formula  symmetry  case  theory  remark  result
AgZn<sub>2</sub>AlTe<sub>4</sub> (silver zinc aluminum telluride)  I-42m, tetragonal  silicon-on-aluminum substitution (Si<sub>Al</sub>)  r2SCAN+rVV10 with HSE06 band edges  further charges may be stable  E(-1/+1) - E<sub>VBM</sub> 1.51 eV; E<sub>CBM</sub> - E(-1/+1) 0.56 eV
Ba<sub>2</sub>WO<sub>3</sub>F<sub>4</sub>  Cc, monoclinic  hydrogen interstitial defect (H<sub>i</sub>)  r2SCAN with HSE06 band edges  -  E(0/+1) - E<sub>VBM</sub> 4.17 eV; E<sub>CBM</sub> - E(0/+1) 1.12 eV